DFT results

r²SCAN gives YZnGa2 (#123) a volume per atom of 18.8 Å3/atom. r²SCAN gives Ca2Ir2In3 (#12) a formation energy from the elements of -0.53 eV per atom. HSE gives CoCrTeO6 (P-31c) a calculated E_g (direct) of 1.09 eV. HSE predicts that a Cd-on-Te antisite defect in MgCdTe2 (#8) (remark: further charges may be stable) has a (+2/0) level relative to the valence band maximum of 1.37 eV, a (+2/0) level's depth below the conduction band minimum of 1.02 eV, an acceptor ionization energy (0/-1) of 2.21 eV and a (0/-1) level's depth below the conduction band minimum of 0.18 eV. r²SCAN predicts that Pd2Si (Pnma) has a Pd rms displacement from equilibrium along a, ⟨u_a²⟩^(1/2), at 298 K of 0.086 Å, an rms displacement of Pd along the b axis at 298 K of 0.081 Å, a u_rms,∥c(Pd, 298 K) of 0.081 Å, a Si rms displacement from equilibrium along a, ⟨u_a²⟩^(1/2), at 298 K of 0.084 Å, an rms displacement of Si along the b axis at 298 K of 0.085 Å and a u_rms,∥c(Si, 298 K) of 0.076 Å. r²SCAN predicts that a cubic HgF2(110) slab (terminated by half a plane of HgF2, with HgF2 beneath, from the bulk band edges) has a surface ionisation energy of 7.80 eV. r2SCAN, from the elastic constants gives Al2GeTe (I-42d) a compressional wave speed in the polycrystal of 5.02 km s⁻¹, a polycrystalline shear wave velocity v_s of 2.88 km s⁻¹ and an elastic Debye temperature of 316 K. r²SCAN predicts that VBO4 (#4) has a formation energy from the elements of -2.49 eV per atom. r²SCAN predicts that MgCu6Ge2 (P4/mmm) has a real part ε_1 of the complex permittivity for 633 nm light of -7.0 and an absorptive part ε_2 of the complex permittivity for 633 nm light of 13. HSE06 + spin-orbit coupling gives electron carriers in γ-SnF2 (#92) a thermopower at 900 K for a doping level of 1e+18 cm⁻³ of -707 μV K⁻¹, a thermopower at 900 K for a doping level of 1e+19 cm⁻³ of -509 μV K⁻¹, a thermopower at 900 K for a doping level of 1e+20 cm⁻³ of -315 μV K⁻¹ and a thermopower at 900 K for a doping level of 1e+21 cm⁻³ of -148 μV K⁻¹. HSE predicts that a NiSc7Cl12(10-10) slab (#148) (Cl-terminated, with Cl, Cl, half a plane of Sc, ScCl, Cl, ScCl and NiSc beneath, from the bulk band edges) has a surface electron affinity of 3.18 eV. r2SCAN with HSE06 band edges predicts that Tm on Sm's site in CsSm(CO3)2 (C2/c) has a zero-phonon transition energy for electron capture by the q = +1 defect of 4.89 eV, a relaxation energy for electron capture in charge state +1 of 1.28 eV, an average phonon energy ⟨ħω⟩ for electron trapping at a defect of charge +1 of 86 meV, a classical barrier for nonradiative electron capture in the +1 charge state of 2.55 eV, a luminescence peak if a centre of charge +1 captures an electron radiatively of 3.61 eV and an emission FWHM at 300 K for electron capture in charge state +1 of 0.81 eV. r²SCAN predicts that ErAl3(BO3)4 (#155) (remark: signs depend on the cell's orientation) has a piezoelectric modulus e11 of 0.92 C/m2 and a piezoelectric modulus e14 of -0.33 C/m2. HSE gives elpasolite Cs2NaScF6 (#225) a calculated energy gap of 9.44 eV. r2SCAN+rVV10 gives Rh7Al (#225) an electronic density of states near the Fermi level (within about 0.2 eV) of 0.930 states/eV per atom. HSE predicts that NaCa12BiSn4Te18 (#123) has a calculated E_g (direct) of 0.69 eV.